Calculated properties

* MoVCrO₇ (P1̄, No. 2), (010) surface plane, top layer O, then CrO₂: r2SCAN+U calculated gap at face 2.26 eV
* hexagonal digallium trisulfide: DFT-r2SCAN (remark: signs depend on the cell's orientation) ions' part of the Pockels coefficient (r33) 1.65 pm/V, ions' part of the Pockels coefficient (r13) -1.05 pm/V, ions' part of the Pockels coefficient (r51) -0.36 pm/V, ions' part of the Pockels coefficient (r41) 0.19 pm/V
* bixbyite lanthanum sesquioxide: SCAN lattice constant a 11.341 Å; vs experiment: a = 11.38 Å (bixbyite type)
* Pb3Cd2S5 (I4/mmm), +1.5% biaxial strain in the (100) plane, other dimensions held: DFT-HSE06 calculated band gap 1.19 eV
* C20H20N2O6 (P-1): r2SCAN+rVV10 mean electron mass 3.70 m_e
* LaTlBr₄ (C2/c, No. 15): r2SCAN+rVV10 energy above hull 123 meV/atom, cohesive energy 3.83 eV/atom, density 4.59 g/cm³, formation energy with spin-orbit coupling -1.716 eV/atom
* Rh₂O₃ (dirhodium trioxide) (Pbca, No. 61), no spin: r2SCAN+U density 8.13 g/cm³; vs experiment: Rh2O3 (III, orthorhombic, Pbca): density 8.19 g/cm³ (X-ray density, metastable at room temperature, X-ray diffraction)
* P4N4F8 (P21/c): the RPA on formation and cohesion (on r2SCAN's orbitals) cohesive energy by the RPA 4.15 eV per atom, formation energy by the RPA -1.76 eV per atom
* Pm-3m FeRh(100) on Fd-3m MgRh2O4(100): r2SCAN+rVV10 shortest distance across 1.83 Å, interface dipole -1.82 eV
* Y₁₃Gd₃O₂₄ (P1, No. 1): r2SCAN and HSE06 largest shear thickness coupling k2 0.0 %, largest clamped film e31f 0.01 C/m², largest harvesting figure 0 GPa
* Ag₂KAsSe₃S (Cm, No. 8): r2SCAN+rVV10 mean Bader basin volume (K) 20.6 Å³, mean Bader basin volume (Ag) 23.5 Å³, mean Bader basin volume (As) 16.7 Å³, mean Bader basin volume (Se) 30.6 Å³, mean Bader basin volume (S) 27.3 Å³
* Al₂SrBa₂Ge₂ (Immm, No. 71): DFT-r2SCAN (remark: metallic, and in good metals electrons carry most of the heat) bulk over shear modulus 1.53, longitudinal sound speed 3.96 km/s, transverse sound speed 2.34 km/s, mean sound speed 2.59 km/s, Debye temperature 246 K, minimum lattice thermal conductivity 0.49 W/(m K)
* PbCdBaP₂ (R3̄m, No. 166), temperature: 300: Boltzmann equation in r2SCAN+rVV10 mean lattice thermal conductivity at 300 K by the Boltzmann equation in r2SCAN 3.57 W/(m K), lattice thermal conductivity in its worst direction at 300 K by the Boltzmann equation in r2SCAN 1.29 W/(m K), ratio of the best direction's lattice thermal conductivity to the worst's at 300 K by the Boltzmann equation in r2SCAN 3.65, mean width of the phonons, as a share of their frequency, at 300 K by the Boltzmann equation in r2SCAN 1.23 %, share of the lattice thermal conductivity that is tunnelling between modes at 300 K by the Boltzmann equation in r2SCAN 2.61 %
* TaRuCoPt (P2/m): DFT-HSE06 calculated band gap 0.00 eV
* GaPdTb (Pnma, No. 62): DFT-r2SCAN unscreened plasma energy of free electrons 3.75 eV, least unscreened plasma energy over polarisations 3.07 eV, lowest plasmon 13.50 eV, plasmonic quality −ε1/ε2 at 633 nm 0.43, sunlight absorbed by an opaque piece 39 %, daylight through a 10 nm film 36 %
* Ru2Rh2Co (Immm): DFT (LDA) (remark: doubtful: it includes the strain energy of another functional's geometry) energy of formation 0.08 eV/atom
* TaCrGaO₆ (P4₂nm, No. 102): r2SCAN+U (remark: has imaginary modes; without LO-TO splitting) top optical phonon 846 cm-1
* Sr5In2As6 (Pbam): r2SCAN+rVV10 energy above hull 0.0 meV/atom, cohesive energy 3.72 eV/atom, density 5.05 g/cm³
* Al₂Pt₃Sr (P6/mmm, No. 191), conduction electrons: HSE06 + SOC Seebeck coefficient at 900 K (doping 1e+18 per cm³) -2 μV/K, Seebeck coefficient at 900 K (doping 1e+19 per cm³) -2 μV/K, Seebeck coefficient at 900 K (doping 1e+20 per cm³) -3 μV/K, Seebeck coefficient at 900 K (doping 1e+21 per cm³) -7 μV/K
* Sr5Ge3 on SiGe(001): DFT-r2SCAN interface energy -0.12 J/m²
* KSbB₂O₆ (Cc, No. 9), free holes: r2SCAN + SOC (remark: The holes are so heavy that they may hop rather than move in bands, which the calculation assumes) highest power factor over relaxation time (300 K) 8.9 ×10¹⁰ W/(m K² s), highest power factor over relaxation time (600 K) 11 ×10¹⁰ W/(m K² s), highest power factor over relaxation time (900 K) 11 ×10¹⁰ W/(m K² s)
* YCuSe2 (C2/m), Br on Se's site, site 4i at 0.38 0 0.71, in the growth that favours it most: r2SCAN with HSE06 band edges formation energy with Fermi level in mid gap 1.09 eV
* ZnScY (P6₃/mmc, No. 194): DFT-r2SCAN field gradient Vzz (Y) -2.34 ×10²¹ V/m², field gradient's asymmetry (Y) 0.00, field gradient Vzz (Sc) -3.34 ×10²¹ V/m², field gradient's asymmetry (Sc) 0.00, quadrupole coupling size (Sc) 17.8 MHz, highest NQR line (Sc) 3.80 MHz
* Rh₂RuCo (P4/mmm, No. 123): DFT-r2SCAN site moments (Co) 2.20 μB, site moments (Ru) -0.19 μB, site moments (Rh) 0.35 μB